Simulation summary

formula & space group & system & method & remark & relative energy E$_{rel}$ (reference: R3 ordering) [meV/atom] \\
\hline
Li$_{2}$SiWO$_{6}$ & R$\bar{3}$ & R$\bar{3}$ ordered phase, 0% dissimilar pairs & revTPSS & doubtful: it includes the strain energy of another functional's geometry & 172.2 \\